Crystal, Symmetry, Case, Theory, Electronic specific heat coefficient [mJ/(mol K²)]
cobalt silver sulfide Co2AgS4, Fd-3m, at p = 5 GPa, PBEsol+DMFT, 10.556